Simulation summary

compound & space group & system & method & remark & result & experimental value \\
\hline
titanium manganese boride Ti$_3$MnB$_4$ & Pmmm, orthorhombic & - & r2SCAN meta-GGA & - & single-crystal elastic constant C11 584 GPa; single-crystal elastic constant C12 120 GPa; single-crystal elastic constant C13 64.7 GPa; single-crystal elastic constant C22 375 GPa; single-crystal elastic constant C23 67.3 GPa; single-crystal elastic constant C33 542 GPa & - \\
LaBiO4 & C2/c & interstitial La, in equilibrium with the phases into which the crystal would decompose & r2SCAN with HSE06 band edges & further charges may be stable & formation energy ΔE$_f$ with the Fermi level at the center of the bandgap 3.08 eV & - \\
W-Co-Pt compound WCo$_5$Pt$_6$ & Cmmm, orthorhombic & - & r2SCAN + spin-orbit coupling & - & spin-only saturation magnetization μ₀M_s 0.21 T & - \\
dimorphite (tetraarsenic trisulfide) & - & pressurized to 1 GPa & PBE0 & - & theoretical band gap 3.32 eV & - \\
Sn$_4$SbTe$_2$S & P2/m, monoclinic & - & r2SCAN+rVV10 & - & L* (CIELAB colour) 87; CIELAB a* (+ red, − green) 0.00; CIE b* 0.00; CIELAB chroma 0.00 & - \\
Sn$_4$CO & P2/m, monoclinic & - & MS0 & - & average volume per atom 19.0 Å³ per atom & - \\
ScAg$_2$SbS$_4$ & P2/m, monoclinic & - & r2SCAN meta-GGA & doubtful & effective mass of electrons 0.22 m_0 & - \\
Y2InBi & Cmcm & - & r2SCAN+rVV10 & - & compression modulus 60 GPa & - \\
cubic Laves phase ZrZn$_2$ & - & - & vdW-DF-cx & - & E$_{form}$ -0.32 eV atom⁻¹ & formation enthalpy = -148 kJ/mol (298 K) \\
scandium indium gallium nitride Sc$_2$In$_2$GaN$_5$ & R3m, rhombohedral & - & r2SCAN meta-GGA & - & lowest optical phonon frequency at Γ (imaginary shown as negative) 78.13 cm-1; κ$_L$ perpendicular to c at room temperature 5.503 W/m·K & - \\
La-Pd-Zn compound La$_2$Pd$_6$Zn & P-3m1, trigonal & - & r2SCAN meta-GGA & - & λ 0.16; partial λ of the lowest three phonon branches relative to λ$_{tot}$ 20 %; critical temperature for superconductivity 0.00 K; superconducting critical temperature T$_c$ (anisotropic calculation) 0.00 K; Sommerfeld constant γ including the electron-phonon factor (1 + λ) 6.4 mJ/(K² mol of formula units); N_↑(E$_F$) + N_↓(E$_F$) 0.26 per eV per atom & - \\
BaPtCm2O5 & P4/mbm & - & r2SCAN meta-GGA & - & largest local spin moment inside an integration sphere 6.31 μB; energy change from the most favourable altermagnetic order to the most favourable competing order -0.4 meV per magnetic atom & - \\